Computed values

With DFT (r2SCAN), we obtain for La4Ir3Ga [Pmm2, orthorhombic] a shear modulus of 18.5 GPa, a Young's modulus of 51.3 GPa, a Poisson ratio of 0.39, a density of 10 g/cm³, a hydrostatic bulk modulus of 77.9 GPa and a universal anisotropy index of 0.59. Calculations on Ta4GaC3 [P63/mmc, hexagonal] with DFT (r2SCAN) yield a shear modulus of 158 GPa and a Young's modulus of 392 GPa. Calculations on Ti8Au2C3N3 [P-3m1, trigonal] with DFT (r2SCAN) yield a shear modulus of 118 GPa, a Young's modulus of 301 GPa, a Poisson ratio of 0.27, a density of 7.59 g/cm³, a hydrostatic bulk modulus of 217 GPa and a universal anisotropy index of 0.29. With DFT (r2SCAN), we obtain for AgCuO3 [Cc, monoclinic] a shear modulus of 46 GPa and a Young's modulus of 119 GPa. Calculations on FrAcPo2 [P63/mmc] with r2SCAN+rVV10 yield a shear modulus of 12 GPa and a Young's modulus of 32 GPa. Calculations on SrPt2O4 [I41/a, tetragonal] with DFT (r2SCAN) yield a shear modulus of 34.4 GPa, a Young's modulus of 93.6 GPa, a Poisson ratio of 0.36, a density of 9.62 g/cm³, a hydrostatic bulk modulus of 106 GPa and a universal anisotropy index of 13. With DFT (r2SCAN), we obtain for AgAlP2O7 [P21/c, monoclinic] a shear modulus of 57.4 GPa, a Young's modulus of 147 GPa, a Poisson ratio of 0.28, a density of 4.19 g/cm³, a hydrostatic bulk modulus of 109 GPa and a universal anisotropy index of 0.44. Calculations on DyZn2 [Imma, orthorhombic] with DFT (r2SCAN) yield a shear modulus of 43.8 GPa, a Young's modulus of 110 GPa, a Poisson ratio of 0.25, a density of 8.32 g/cm³, a hydrostatic bulk modulus of 73.6 GPa and a universal anisotropy index of 0.26.